Calculated properties

I2 O15 S4 in P1
functional: r2SCAN+rVV10 and r2SCAN
remark: signs depend on the cell's orientation
piezoelectric coefficient e31: 0.00 C m⁻²
piezoelectric coefficient e32: 0.18 C m⁻²
piezoelectric coefficient e33: 0.00 C m⁻²
piezoelectric coefficient e34: -0.03 C m⁻²
piezoelectric coefficient e35: 0.00 C m⁻²
piezoelectric coefficient e36: -0.11 C m⁻²

InGaO3 (0001) covered by BaGeO3 (001)
functional: r2SCAN+rVV10
work of interfacial separation: 1.17 J/m^2
shortest nearest-neighbor distance across the interface: 1.91 angstrom
interface dipole (ID): -1.45 eV